First-principles data

With r2SCAN, we obtain for Sr2Cu4Sn3Ge (space group P-4m2) an electrons per atom (filled shells, Ge 4s) of 1.7, a band centre from the Fermi level (filled shells, Ge 4s) of -8.16 eV, an electrons per atom (filled shells, Ge 4p) of 3.2 and a band centre from the Fermi level (filled shells, Ge 4p) of -2.85 eV.